Simulation summary

[DFT-r2SCAN] orthorhombic Ca₂Mg₃Zn₄ (Cmce, #64): volume-normalised absorption cross-section of a small spherical particle in water over 400–700 nm = 20 μm²/μm³, volume-normalised absorption cross-section of a small spherical particle in water over 700–1350 nm = 3.3 μm²/μm³
[DFT-HSE06] Tutton salt Rb₂Cu(SO₄)₂·6H₂O: calculated energy gap = 4.5 eV
[r2SCAN+SOC] HgSn2ZnTe4 (C2/m): calculated energy gap = 0.0 eV
[PET-OMat-S (machine-learned potential)] Sc4ZrRh5 (P4/mmm): heat of formation = -1.0 eV atom⁻¹
[DFT-r2SCAN] double perovskite Ba₂ZnOsO₆: reflectance at a wavelength of 450 nm = 29 %, reflectance at a wavelength of 550 nm = 21 %, reflectance at a wavelength of 633 nm = 19 %, reflectance at a wavelength of 650 nm = 18 %
[DFT-r2SCAN] rhombohedral AgGa₂Al (R3m, #160): reflectance at a wavelength of 450 nm = 83 %, reflectance at a wavelength of 550 nm = 84 %, reflectance at a wavelength of 633 nm = 85 %, reflectance at a wavelength of 650 nm = 85 %
[r2SCAN+SOC] monoclinic KBPO₄F (Cc, #9), electrons: largest ratio of power factor to scattering time at 300 K = 3.1 ×10¹⁰ W/(m K² s), largest ratio of power factor to scattering time at 600 K = 8.8 ×10¹⁰ W/(m K² s), largest ratio of power factor to scattering time at 900 K = 16 ×10¹⁰ W/(m K² s)
[vdW-DF-cx] In2SbAs (P4/mmm), 1 + 1 superlattice: bulk modulus B = 59 GPa
[r2SCAN+rVV10] NbSe3 (P21/m): CIE L* = 65, CIELAB a* = 9, colour coordinate b* = -1, C* (CIELAB color) = 9
[DFT-r2SCAN] tetragonal SrFeRhGe₂ (I4̄m2, #119): heat of formation = -0.5 eV atom⁻¹
[DFT-PBEsol] tetragonal La₂Pd₄GeSb₃ (P4̄m2, #115): calculated energy gap = 0.0 eV
[r2SCAN+U] szomolnokite (FeSO₄·H₂O): max. phonon frequency = 3512 1/cm, maximum ωLO(Γ) = 3511 1/cm, first moment of the normalized phonon density of states = 751 1/cm, Debye temperature ΘD based on the mean phonon frequency ⟨ω⟩ = 1441 K, largest phonon band gap = 1802 1/cm, E_ZPE = 139.7 meV per atom